Calculations on MoOs$_5$Si$_4$ in P4mm with r²SCAN yield a volume of 13.1 Å^3/atom.
With r2SCAN+rVV10, we obtain for a neutral Se vacancy in NaY2GaSe4 in C2/m (Se-rich) an E$_f$ of 4.51 eV.
Calculations on Ce$_2$W$_9$O$_{28}$ in I4/mmm with r²SCAN (remark: the magnetic order is undecided) yield a maximum local moment m$_{max}$ of 0.97 μ_B, a saturation magnetic polarisation J$_s$ of 0.05 T, an absolute DOS spin polarization at E$_F$ of 46 % and an energetic preference for ferromagnetism over the lowest-lying alternative ordering of 0.0 meV per magnetic atom.
Calculations on Sr$_2$CoAl$_6$ in Fm$\bar{3}$m with GGA-PBE yield a magnetic moment of 0.00 Bohr magnetons per atom.
Calculations on La3Co2N3 in I4/mmm with r²SCAN yield a maximum local moment m$_{max}$ of 1.44 μ_B, a saturation magnetic polarisation J$_s$ of 0.22 T, an absolute DOS spin polarization at E$_F$ of 48 % and an energetic preference for ferromagnetism over the lowest-lying alternative ordering of 5 meV per magnetic atom.
Calculations on GeH3Cl in Cmc21 with r2SCAN+rVV10 yield a ρ of 2.36 g cm⁻³, a signed distance to the hull of all other phases (positive above) of 44 meV per atom and a cohesive energy E$_c$ of 2.72 eV/atom.
With GGA-PBEsol, we obtain for B$_2$PSb in P$\bar{4}$m2 (at 6 GPa) a softest optical mode frequency at q = 0 (negative if unstable) of 197.6 1/cm, an average lattice thermal conductivity at room temperature of 234.7 W/m-K, an in-plane (⊥ c) lattice thermal conductivity at room temperature of 269.1 W/m-K, a c-axis lattice thermal conductivity at room temperature of 165.7 W/m-K and a directionally averaged lattice thermal conductivity at room temperature without isotope scattering of 310.0 W/m-K.
With r²SCAN, we obtain for NbB3 in P6/mmm a formation enthalpy of -0.46 eV/atom.
With r2SCAN+rVV10, we obtain for KMgInSb$_2$ in Cmme a magnetic moment of 0.00 Bohr magnetons per atom.
Calculations on an ultrathin sheet of CdCl$_2$ (two layers, parallel, Cl over Cl) with LDA yield an interlayer binding energy of the bilayer of 0.104 J/m².
With r²SCAN, we obtain for SrRuSn$_4$ in I4/mcm a bulk modulus K of 52 GPa.
With a learned potential, which relaxed it where DFT didn't, we obtain for Ba$_2$CaSi in P6$_3$/mmc an average atomic volume at the MLIP-relaxed geometry of 34.38 Å^3/atom, a MLIP formation energy of the MLIP-relaxed structure of -0.221 eV/atom and an energy above hull after MLIP-only relaxation of 143 meV per atom.
With r2SCAN+rVV10, we obtain for CsHgSbSe$_3$ in Cmc2$_1$ a ρ of 6.05 g cm⁻³, a signed distance to the hull of all other phases (positive above) of 23 meV per atom and a cohesive energy E$_c$ of 2.70 eV/atom.
With GGA-PBE, we obtain for SrRh$_2$B$_2$ in I4/mmm a ρ of 6.45 g cm⁻³, a signed distance to the hull of all other phases (positive above) of 28 meV per atom, a cohesive energy E$_c$ of 5.64 eV/atom and a total DOS at the Fermi energy of 0.16 per eV per atom.
Calculations on perovskite MnVO$_3$ with r²SCAN (remark: the magnetic order is undecided) yield a magnetic moment of 1.20 Bohr magnetons per atom.
Calculations on Tl$_2$PuBr$_6$ in P$\bar{3}$1m with r2SCAN+rVV10 yield a relative Tl(s) contribution to the VB-edge states of 24 %.